Calculated properties

Formula & Space group & Case & Method & Remark & Result \\
\hline
Zn$_2$MgTe$_3$ & No. 9 & Li$_{Mg}$ & HSE06 & - & (0/-1) acceptor level above the valence band 0.08 eV; (0/-1) acceptor level below the conduction band 2.51 eV \\
silicon & - & Co$_{i}$-Ge$_{Si}$ complex & HSE06 & at or just beyond a band edge in HSE06 & (+1/0) donor level above the valence band 1.14 eV; (+1/0) donor level below the conduction band 0.01 eV \\
half-Heusler SnCoTa & - & v$_{Ta}$ & r2SCAN with HSE06 band edges & - & (-1/-2) double acceptor level above the valence band 0.86 eV; (-1/-2) double acceptor level below the conduction band 0.66 eV; (-2/-3) triple acceptor level above the valence band 1.29 eV; (-2/-3) triple acceptor level below the conduction band 0.24 eV \\
2H-MoS2 & P63/mmc & Pt on Mo's site & r2SCAN+rVV10 with HSE06 band edges & - & (+1/0) donor level above the valence band 0.14 eV; (+1/0) donor level below the conduction band 1.33 eV; (0/-1) acceptor level above the valence band 0.72 eV; (0/-1) acceptor level below the conduction band 0.76 eV; (-1/-2) double acceptor level above the valence band 1.34 eV; (-1/-2) double acceptor level below the conduction band 0.13 eV \\